At the r2SCAN with spin–orbit coupling level, Fe3MnZr4 in P4/mmm shows an orbital moments (spins along c, Mn) of -0.018 μB. According to r2SCAN with spin–orbit coupling, CoIn3Ti4 in P4/mmm has an orbital moments (spins along b, Co) of 0.044 μB and an orbital moments (spins along c, Co) of 0.043 μB. According to r2SCAN with spin–orbit coupling, Co6NiPd in C2/m has an orbital moments (spins along b, Ni) of 0.037 μB.